Computed values

Formula, Space group, System, Functional, Remark, Result
Ni3Pt2In2Ga8, R-3m, -, r2SCAN, -, crystallographic density Dx 8.92 g cm⁻³; ΔE vs. competing phases 61 meV per atom; crystal binding energy relative to isolated atoms 3.93 eV/atom; density of states at the Fermi level 0.37 per eV per atom
Ge2VO6, "P21/c, No. 14", -, r2SCAN+U, -, nearest-neighbour Ge–O distance 1.73 Å; nearest-neighbour V–O distance 1.76 Å
CeHS, "P63/mmc, No. 194", -, r2SCAN, -, conduction-band density-of-states effective mass 0.34 m_0; effective conduction band density of states (300 K) 4.9e+18 per cm³; gap to the next-higher conduction band in the same spin channel 0.44 eV; separation between the spin-up and spin-down conduction band minima 0.23 eV; hole effective mass 5.8 m_0; density of states effective mass of holes 6.5 m_0
MgZr3O, "Cmcm, No. 63", interstitial C (C_i), r2SCAN, -, binding energy (BE) of one additional C atom 0.90 eV; relaxation volume Ω_rel of an interstitial carbon atom 2.8 Å³; change in total magnetization of the cell upon insertion of one C atom 0.00 μ_B
non-crystalline titanium-oxygen (33.3 at.% Ti and 66.7 at.% O), -, "substitutional In on the Ti site (In_Ti), mean over sites", r2SCAN, the same calculation in HSE06 failed its lab check; a learned potential made the glass, acceptor ionization energy (0/−1) 0.51 eV; (−1/−2) level relative to the valence band maximum 3.04 eV; (−2/−3) level relative to the valence band maximum 2.92 eV; (−1/−3) level relative to the valence band maximum 2.98 eV
Rb3Na2GaF9, P-3m1, -, r2SCAN, -, "Drude plasma energy ħΩ_p 0.63 eV; vF,rms 0.89 ×10⁵ m/s; bulk resistivity × electron mean free path 134 ×10⁻¹⁶ Ω m²; lowest free-carrier plasma energy 0.02 eV; maximum Drude plasma frequency 0.77 eV; ρλ product along the best axis 89.5 ×10⁻¹⁶ Ω m²"
Tl2TcClF5, "I4mm, No. 107", -, r2SCAN, -, EFG tensor eigenvalue Vzz for Cl 10.2 ×10²¹ V/m²; quadrupole asymmetry parameter for chlorine 0.00; size of the Cl NMR quadrupolar coupling CQ 20.1 MHz; highest-frequency Cl NQR line 10.0 MHz
SrAg7Zn5, Imm2, -, r2SCAN, -, volume 18 Å3/atom
Ti5Co6Ni2Cu2In5, "I-4m2, No. 119", -, PBEsol, the magnetic order is undecided, total magnetic moment per atom 0.1 μ_B/atom
bromellite (BeO), -, Be self-interstitial (Be_i), r2SCAN with HSE06 band edges, further charges may be stable, zero-phonon line for hole capture in charge state +1 6.43 eV; reorganization energy for hole capture by the q = +1 defect 2.24 eV; average vibrational quantum for hole capture by a center of charge +1 103 meV; Huang–Rhys factor (lower bound) for hole capture in the +1 charge state 21.7; classical hole capture barrier from the configuration coordinate diagram (initial charge +1) 1.96 eV; luminescence band maximum for radiative capture of a hole by the defect with charge +1 4.19 eV
Mg2GeSiN4, "Pmn21, No. 31", "substitutional O on the N site (O_N), site 2a at 0 0.64 0.65, in the growth that favours it most", r2SCAN with HSE06 band edges, -, ΔEf(q = -1) with the Fermi energy at the VBM 5.88 eV
wurtzite AlN, -, Y–Zr defect pair (Y_Al–Zr_Al), r2SCAN, -, (+1/0) level relative to the valence band maximum 3.79 eV; acceptor ionization energy (0/−1) 4.33 eV
CaPbGeO5, C2/c, -, r2SCAN, -, electron effective mass at 7° from [10−1] 0.39 m_0; electron effective mass along b 0.40 m_0; electron effective mass at 11° from [101] 0.43 m_0
Zr4Ir2Co, "R-3m, No. 166", -1% biaxial strain in the (0001) plane, PBEsol+DMFT, -, maximum dynamically screened moment of a d shell in the paramagnetic state 0.646 μ_B; largest instantaneous d-shell moment m_inst 1.544 μ_B; quasiparticle mass enhancement 1.477
Cu6InSn, P-6m2, -, r2SCAN, -, incompressibility 124 GPa
marcasite-type FeSe2, Pnnm, -, r2SCAN, -, Fröhlich coupling constant α for electrons 0.289; conduction-band polaron binding energy 12 meV; polaron mass for electrons 1.9 m_0; hole Fröhlich parameter αh 0.191; E_bind of the hole polaron 7.6 meV; h⁺ polaron eff. mass 0.75 m_0